{"formula": "AuInTe2", "sg": "I-42d", "xc": "optB88-vdW", "volume of the conventional unit cell (16 atoms) [Å³]": 560.8, "volume per atom [Å³]": 35.05}
{"formula": "Br5 Pb2 Rb1", "sg": "No. 140", "xc": "r²SCAN", "volume of the conventional unit cell [Å³]": 1068, "number of atoms in the cell": 32}
{"formula": "As1 Au2", "sg": "No. 225", "xc": "r²SCAN", "unit-cell volume (12 atoms) [Å³]": 242.7}
{"formula": "Cu1 O1 Te1 V1", "sg": "No. 129", "xc": "PBEsol", "volume of the unit cell (Z = 2) [Å³]": 121.5, "volume per atom [Å³]": 15.19}
{"formula": "Co8 W1", "sg": "No. 139", "xc": "MACE-MPA-0 (machine-learned potential)", "unit cell volume (18 atoms) [Å³]": 202.2}
{"formula": "Ba5HgTa24O66", "sg": "P321", "xc": "r²SCAN", "cell volume [Å³]": 1284, "number of formula units Z": 1}
{"formula": "L12 ZrPt3", "xc": "BEEF-vdW", "conventional cell volume [Å³]": 67.13, "number of formula units Z": 1}
{"formula": "half-Heusler TaRuSb", "xc": "PET-OMat-S+D3(BJ) (machine-learned potential)", "volume of the unit cell (12 atoms) [Å³]": 230.6}